Computed values

compound  space group  method  remark  result
Ba₃Au₃In₈  C2/m, #12  r²SCAN  -  energy above hull 90 meV/atom; cohesive energy 3.08 eV/atom; states at Fermi level 0.47 per eV per atom; unenhanced Sommerfeld coefficient 15.5 mJ/(mol K²); density 8.38 g/cm³; formation energy with spin-orbit coupling -0.546 eV/atom
amorphous arsenic-antimony-selenium (10 at.% As, 21 at.% Sb and 69 at.% Se)  -  r²SCAN+rVV10  a learned potential made the glass  vibrational entropy at 300 K 5.34 k_B per atom; zero-point energy 23.1 meV/atom
RhTi₅S₁₀  P1̄, #2  r²SCAN  -  energy above hull 0.0 meV/atom; cohesive energy 5.09 eV/atom; states at Fermi level 0.32 per eV per atom; unenhanced Sommerfeld coefficient 12.0 mJ/(mol K²); density 3.82 g/cm³
Sr₂NiPdN  P4/mmm, #123  r²SCAN  -  cohesive energy 4.01 eV/atom; states at Fermi level 0.37 per eV per atom; unenhanced Sommerfeld coefficient 4.40 mJ/(mol K²); density 5.81 g/cm³
TiPtAl₂  P4/mmm, #123  GGA-PBEsol  -  lowest optical phonon at the zone centre (negative if imaginary) 132.9 cm⁻¹; mean linear thermal expansion coefficient at 300 K 10.80 10⁻⁶/K; mean Grüneisen parameter at 300 K 2.030; heat capacity at constant pressure at 300 K 93.16 J/(mol K); entropy at 298.15 K 114.68 J/(mol K)
Sc₂HfB₆  P6/mmm, #191  r²SCAN  -  energy above hull 0.0 meV/atom; cohesive energy 6.70 eV/atom; states at Fermi level 0.24 per eV per atom; unenhanced Sommerfeld coefficient 5.04 mJ/(mol K²); density 6.17 g/cm³; formation energy with spin-orbit coupling -0.969 eV/atom
Hf2TaNbC4  Cmmm  PBEsol+DMFT  -  electronic heat capacity coefficient γ 5.688 mJ/(mol K²)
lanthanum vanadate (LaVO4)  I4₁/a, #88  r²SCAN  -  vibrational entropy (50 K) 9.0 J/(mol K); vibrational entropy (100 K) 33.6 J/(mol K); vibrational entropy (200 K) 84.0 J/(mol K); vibrational entropy (298 K) 125.4 J/(mol K); vibrational entropy (600 K) 214.2 J/(mol K); vibrational entropy (1000 K) 286.2 J/(mol K)